Q: What does r2SCAN give for a neutral vacant phosphorus site (site 3 of 3) in Ga$_3$AlNP$_3$ (R3m, no. 160) (supercell of 32 atoms)?
A: The density of states within about 0.4 eV of the Fermi energy is 0.099 states/eV per atom.

Task: estimate the r2SCAN+U result for Na2LiMnCl6 (P1).
Answer: E$_{form}$ -1.72 eV per atom

Q: What does r2SCAN give for Ca2PtRhO6 (C2/m) (at 600 K)?
A: The κ$_{lat}$ (a axis) is 5.2 W/(m K), the κ$_{lat}$ (b axis) is 16 W/(m K) and the κ$_L$ along c is 7.1 W/(m K).

Task: estimate the r2SCAN result for Ba$_2$PdZn$_6$Al (R-3m, no. 166).
Answer: product of resistivity and electron mean free path along the least favourable axis 25.1 ×10⁻¹⁶ Ω m²